DFT-HSE06 predicts that a defect pair of substitutional Cl on the S site and substitutional Se on the S site in 2H-MoS2 (space group P63/mmc) (remark: Cl_S–Se_S(0) has its parts in two layers) has a binding energy (positive if they attract) (Fermi level at the conduction band's bottom) of -0.01 eV and a binding energy (positive if they attract) (between neutral defects) of -0.01 eV.